When SrSc2S4 (space group Cmcm) is calculated with r2SCAN, the EFG V_zz (Sr) is 4.90 ×10²¹ V/m², the quadrupole asymmetry parameter for strontium is 0.03, the Sr quadrupolar coupling constant C_Q (absolute value) is 36.1 MHz, the highest-frequency Sr NQR line is 6.02 MHz, the EFG V_zz (Sc) is -2.72 ×10²¹ V/m² and the quadrupole asymmetry parameter for scandium is 0.34.
When Ag7Al3 (space group Pmm2) is calculated with r2SCAN, the plasma frequency ω_p is 5.93 eV, the rms band velocity at the Fermi level is 8.96 ×10⁵ m/s, the figure of merit ρ_0λ is 13.5 ×10⁻¹⁶ Ω m², the minimum plasma frequency is 4.83 eV, the maximum plasma energy ħω_p is 6.94 eV and the resistivity–mean free path product along the best axis is 10.8 ×10⁻¹⁶ Ω m².
We ran r2SCAN on NaMo3S3 (space group P63/m) and found that its imaginary part of the interband dielectric function at 3 eV is 17 and its imaginary part of the interband dielectric function at 5 eV is 9.5.
We ran r2SCAN on cesium diuranate (space group C2/m) (temperature: 300 K) and found that its size of cubic forces relative to harmonic forces in per cent for classical thermal motion is 16, its 4ph percentage of the scattering rate of heat-carrying modes is 24 and its percentage of κ_lat carried by phonon coherences is 20.
When CaBi2RuO8 (space group P2/m) (temperature: 300 K) is calculated with r2SCAN, the phonon thermal conductivity along the a axis is 4.1 W/mK, the κ_L along b is 4.3 W/mK and the phonon thermal conductivity parallel to c is 4.0 W/mK.
We ran r²SCAN+rVV10 on ZnPdF6(01-12)/lithium oxide (111) and found that its work of separation W_sep is 0.864 J m-2, its minimum interfacial distance is 1.93 Å and its interfacial dipole is 3.76 eV.
We ran r2SCAN on Nb2Co2Al (space group P4/mbm) and found that its imaginary part of the interband dielectric function at 0.5 eV is 80, its imaginary part of the interband dielectric function at 0.75 eV is 47, its imaginary part of the interband dielectric function at 1 eV is 34, its imaginary part of the interband dielectric function at 1.25 eV is 33, its imaginary part of the interband dielectric function at 1.5 eV is 36 and its imaginary part of the interband dielectric function at 2 eV is 35.
When Ba2CaAu3Bi4 (space group P-4m2) is calculated with r²SCAN+rVV10, the rigidity modulus is 19.2 GPa, the Young's modulus E is 51.5 GPa, the Poisson coefficient is 0.34, the ρ is 9.60 g/cc, the incompressibility K is 53.4 GPa and the universal anisotropy is 0.03.
When RbGdO2 (space group R-3m) is calculated with r2SCAN, the elastic constant C11 is 183 GPa, the elastic constant C12 is 54.5 GPa, the elastic constant C13 is 35.7 GPa, the elastic constant C33 is 142 GPa, the elastic constant C44 is 31.5 GPa and the elastic constant C14 is 5.3 GPa.
When electrons in GaAlSbAs (space group R3m) is calculated with r²SCAN + SOC (remark: The undoped crystal's own electrons and holes change the coefficient by 10 μV/K or more up to 10¹⁹ per cm³ at 300 K, up to 10¹⁹ at 600 K and up to 10¹⁹ at 900 K, and the second set's often at heavier doping and lower temperature too. Those values hang on the gap, and on giving electrons and holes the same relaxation time. r2SCAN usually makes a gap too narrow. HSE06 gives these bands a gap of 0.04 eV; Its coefficient falls faster with doping than any band allows, so the sums have failed), the Seebeck coefficient at room temperature and a carrier concentration of 1e+18 cm⁻³ is -49 uV/K, the Seebeck coefficient at room temperature and a carrier concentration of 1e+19 cm⁻³ is -104 uV/K and the Seebeck coefficient at room temperature and a carrier concentration of 1e+20 cm⁻³ is -27 uV/K.
We ran r²SCAN+rVV10 on NaNdSe2 (space group R-3m) and found that its square root of the per-axis mean-square displacement (MSD) of Na at 0 K is 0.074 Å, its square root of the per-axis mean-square displacement (MSD) of Nd at 0 K is 0.037 Å and its square root of the per-axis mean-square displacement (MSD) of Se at 0 K is 0.043 Å.
When Ni4Rh4Ga (space group I4/mmm) is calculated with r2SCAN, the mean Bader effective charge Q_B of Ni is 0.10 e, the mean Bader effective charge Q_B of Rh is -0.24 e and the mean Bader effective charge Q_B of Ga is 0.55 e.
We ran r2SCAN on potassium hexafluorozirconate (space group C2/c) (remark: without LO-TO splitting) and found that its highest Γ-point phonon frequency is 538 1/cm.
When Co2MnAl(100)/palladium(100), coincidence cell 2 is calculated with r²SCAN+rVV10, the work of separation W_sep is 5.19 J m-2, the minimum interfacial distance is 2.54 Å and the contact potential difference V_CPD is -0.839 eV.
We ran PBEsol on ZrMoSi (space group Pnma) and found that its electronic DOS in a window of about ±0.4 eV centered on the Fermi energy is 0.474 states/eV per atom.
When Sr3La2As4 (space group R3) is calculated with r2SCAN, the ρ is 5.12 g/cc, the formation energy with respect to competing phases is 74 meV/atom and the energy of cohesion is 4.25 eV per atom.
When CaMo2O(PO4)2 (space group Pnma) is calculated with r²SCAN+U, the average Bader volume of Ca is 12.7 Å³, the average Bader volume of Mo is 13.5 Å³, the average Bader volume of P is 2.8 Å³ and the average Bader volume of O is 14.9 Å³.
We ran r2SCAN on BaVTeO6 (space group P-31c) (temperature: 300 K) and found that its frequency below which phonons contribute 50% of κ_L is 56 1/cm and its frequency below which phonons contribute 90% of κ_L is 175 1/cm.
We ran r²SCAN with HSE06 band edges on interstitial Pb in Pb6B10O21 (space group P-1) (in the growth that favours it most) and found that its formation energy with the Fermi level at midgap is 2.61 eV.
When Ti2Ge3Si (space group Pmma) is calculated with r2SCAN, the thermal expansion coefficient along the a axis at room temperature is 9.6 10⁻⁶/K, the axial thermal expansivity (1/b)(db/dT) at room temperature is 12.0 10⁻⁶/K and the c-axis CTE at room temperature is 10.8 10⁻⁶/K.
When copper(111)/platinum silicide (011) is calculated with r²SCAN+rVV10, the work of separation W_sep is 2.79 J m-2, the minimum interfacial distance is 2.20 Å and the contact potential difference V_CPD is -0.0669 eV.
When Mg6GeO8 (space group Fm-3m) ((001) plane strained biaxially by +1.6%) is calculated with MACE-MPA-0 (machine-learned potential), the average volume per atom is 10.4 Å³/atom.
We ran r2SCAN on Zr5Ge3P (space group P63/mcm) and found that its mean imaginary dielectric constant ε₂ due to interband transitions at wavelengths of 800 to 2500 nm is 28.
We ran r2SCAN on a neutral missing Ca atom (8-fold site) in Ca3IrSn3 (space group P-1) (28-atom host supercell) and found that its average nearest-neighbor outward relaxation at the defect site is -0.019 Å and its displacement d_max of the most displaced host atom is 0.299 Å.
When LiTcO4·3H2O (space group P63mc) is calculated with r²SCAN and r²SCAN+rVV10 (remark: signs depend on the cell's orientation), the r13 (electronic contribution) is -0.54 pm/V, the r33 (electronic contribution) is -0.18 pm/V and the r51 (electronic contribution) is -0.59 pm/V.
When SbS2 (space group C2/m) is calculated with HSE06 + SOC, the electrical conductivity per relaxation time σ/τ of the undoped material in its most conductive direction at 900 K is 0.0064 ×10¹⁸ per Ω m s, the second-highest principal conductivity over scattering time at 900 K without doping is 0.0028 ×10¹⁸ per Ω m s and the undoped σ/τ along the least conducting axis at 900 K is 0.0023 ×10¹⁸ per Ω m s.
When VCr2C (space group Cmcm) is calculated with r2SCAN, the rigidity modulus is 158 GPa, the Young's modulus E is 403 GPa, the Poisson coefficient is 0.28, the ρ is 7.03 g/cc, the incompressibility K is 301 GPa and the universal anisotropy is 0.19.
When YScMn2Ge2C (space group Cm) is calculated with r2SCAN, the plasma frequency ω_p is 2.02 eV, the rms band velocity at the Fermi level is 2.57 ×10⁵ m/s, the figure of merit ρ_0λ is 32.9 ×10⁻¹⁶ Ω m², the minimum plasma frequency is 1.01 eV, the maximum plasma energy ħω_p is 2.78 eV and the resistivity–mean free path product along the best axis is 18.7 ×10⁻¹⁶ Ω m².
We ran HSE06 on a complex of Si incorporated on the La sublattice and Al incorporated on the La sublattice in A-lanthanum oxide and found that its (2+/+) level relative to the valence band maximum is 0.77 eV and its (+/-) level relative to the valence band maximum is 4.43 eV.
When Cs2YbCl4 (space group I4/mmm) is calculated with r²SCAN+rVV10, the B/G ratio is 2.40, the longitudinal speed of sound is 2.96 km s⁻¹, the transverse speed of sound is 1.53 km s⁻¹, the average acoustic velocity is 1.72 km s⁻¹, the Debye temp. is 157 K and the minimum lattice thermal conductivity κ_min is 0.32 W/mK.
When LaY2Ag (space group P4/mmm) is calculated with r2SCAN, the width of the energy range where the principal components of Re ε differ in sign is 0.00 eV and the mean imaginary dielectric constant ε₂ due to interband transitions at wavelengths of 800 to 2500 nm is 38.
We ran r2SCAN on Sc4CSe2 (space group Cmmm) and found that its mean Bader effective charge Q_B of Sc is 1.47 e, its mean Bader effective charge Q_B of C is -2.42 e and its mean Bader effective charge Q_B of Se is -1.73 e.